First-principles data

* L12 scandium trialuminide, (1 1 0) surface, ScAl-terminated, with 2 Al beneath and, on the other side, terminated by 2 Al, with ScAl beneath: r2SCAN meta-GGA averaged surface energy E_surf 1.58 J/m^2, mean surface stress (fxx + fyy)/2 (tension positive) 1.4 N/m